First-principles data

compound & space group & case & theory & remark & result \\
\hline
La4 S1 Se2 Sn1 & Imma & - & r2SCAN+rVV10 & - & absorption cross section per unit volume of a small sphere in water from 400 to 700 nm 20 μm²/μm³; absorption cross section per unit volume of a small sphere in water from 700 to 1350 nm 14 μm²/μm³ \\
SrZn2 & P6/mmm & - & r2SCAN meta-GGA & - & ab-plane ρ × λ 9.815 10⁻¹⁶ Ω m²; ρλ product along [001] 11.85 10⁻¹⁶ Ω m² \\
Fe1 Mg1 O4 Sn1 & Imma & - & r2SCAN+U & has imaginary modes; without LO-TO splitting & highest-frequency Γ mode without LO–TO splitting 632 cm^-1 \\
Ac3 Au1 O6 & P2/m & - & r2SCAN+SOC & - & SOC-corrected r2SCAN band gap 2.09 eV \\
(100)-oriented perovskite YVO3 surface & Pnma & terminated by 2 O over Y, from the bulk band edges & r2SCAN+U & - & surface electron affinity χ 3.21 eV \\
kesterite Cu2ZnGeTe4 & - & Zn vacancy defect, in the growth that favours it most & r2SCAN+rVV10 with HSE06 band edges & - & defect formation energy of the 0 charge state for EF at the valence band edge 0.96 eV; defect formation energy of the -1 charge state for EF at the valence band edge 0.98 eV; defect formation energy of the -2 charge state for EF at the valence band edge 1.07 eV \\
Na3TlBr6 & P21/c & - & r2SCAN+rVV10 & - & mass-specific isochoric heat capacity at 298 K 0.323 J g⁻¹ K⁻¹ \\
ZrMo & Imma & - & r2SCAN meta-GGA & - & computed Eg 0.00 eV \\
Am4 O9 Y1 & Imm2 & - & r2SCAN meta-GGA & - & absolute local spin moment on Am including SOC 4.68 μB; net spin magnetic moment including spin–orbit interaction 20.36 μB per formula unit \\
BaIr4In2Sn4 & I-42m & - & r2SCAN shifted to the HSE06 gap+SOC & - & real part of the refractive index at 589 nm with the electric field perpendicular to c 4.75; c-axis refractive index at 589 nm 5.18 \\
Al1 Cu2 Pd6 & Fmmm & - & r2SCAN meta-GGA & - & elastic modulus c44 97.8 GPa; elastic modulus c55 55.2 GPa; elastic modulus c66 93.8 GPa \\
Bi3 Na7 Nb4 O21 & R3 & - & r2SCAN meta-GGA & - & density 5.26 g/cm^3; formation energy ΔEcp relative to the most competing phases 39 meV per atom; cohesive energy of the solid 4.92 eV atom⁻¹ \\